crystal	space group	method	result
Ag3NSeO3	R3c	DFT-r2SCAN	unit cell volume (hexagonal axes) 716.6 Å³; number of formula units Z 6; volume per atom 14.93 Å³
Hf2TiInC	P4/mmm	SCAN	unit cell volume (Z = 1) 84.56 Å³
Pd4AuSb	C2/m	DFT-r2SCAN	unit cell volume 194.5 Å³; number of atoms in the cell 12; volume per atom 16.21 Å³
PdF2 (palladium difluoride)	P-1	DFT-r2SCAN	unit cell volume 137.3 Å³; number of atoms in the cell 9
Cs2U2Te5	Cmce	r2SCAN+rVV10	unit cell volume (36 atoms) 1342 Å³
Ba2PdH2	I4/mmm	DFT-PBEsol	unit cell volume 224.0 Å³; number of atoms in the cell 10
Y2Pt3Si	Pc	DFT-r2SCAN	unit cell volume (Z = 2) 230.8 Å³
Si3S5	P-1	r2SCAN+rVV10	unit cell volume (16 atoms) 400.3 Å³
Zr4AgCu	C2/m	DFT-r2SCAN	unit cell volume (12 atoms) 244.1 Å³; volume per atom 20.34 Å³
LaYSbSe	P2/m	DFT-HSE06	unit cell volume (Z = 2) 233.3 Å³
Rb5Ti3ON5	Ima2	r2SCANh	unit cell volume (Z = 4) 1154 Å³
Nd2Be2O5	C2/c	DFT-r2SCAN	unit cell volume 395.3 Å³; number of atoms in the cell 36; volume per atom 10.98 Å³